{"formula": "CaPS3", "sg": "R-3", "xc": "PET-OMAD-S+D3(BJ) (machine-learned potential)", "shear modulus (Hill average) [GPa]": 16.49, "Young's modulus (Hill average) [GPa]": 42.35, "elastic constant C11 [GPa]": 81.84, "elastic constant C12 [GPa]": 33.70, "elastic constant C13 [GPa]": 15.04, "elastic constant C33 [GPa]": 35.79}
{"formula": "CaMn2O4", "sg": "Pbcm", "xc": "r2SCAN+U", "largest atomic moment [μB]": 3.30, "magnetisation [T]": 0.00, "lead of parallel spins over the best other order [meV per magnetic atom]": -33, "measured": "ordered moment 3.6 μB (orthorhombic, for Mn, 4.2 K)"}
{"formula": "NiAs-type niobium(II) sulfide", "xc": "PBEsol+DMFT at 600 K with a fixed double counting", "magnetic ions' share of the states at the poorer edge of the gap by DMFT, taken as 0 if there is no gap or a wide band sets it [%]": 0.00}
{"formula": "Ag2ZnSiSe4", "sg": "I-4", "case": "self-trapped hole", "xc": "r²SCAN", "remark": "no self-trapped carrier was found", "trapping energy [eV]": 0.00}